Formula; Functional; Unit-cell volume (Z = 8) [Å³]
alpha-molybdenum monoboride; HSE; 162.2